Simulation summary

Compound & Symmetry & Functional & Result \\
\hline
Fe5Ni3Pt2 & R-3m & PBE & cell volume (hexagonal axes) 385.7 Å³; number of atoms in the cell 30; volume per atom 12.86 Å³ \\
bcc zirconium & - & PET-MAD-S 1.6 (machine-learned potential) & cell volume 46.36 Å³; number of atoms in the cell 2; volume per atom 23.18 Å³ \\
Cd3Ga2O8Sn & Cm & LDA & cell volume (28 atoms) 348.9 Å³ \\
SrLa2HfO6 & R3 & r2SCAN & cell volume (hexagonal axes, 30 atoms) 476.7 Å³; volume per atom 15.89 Å³ \\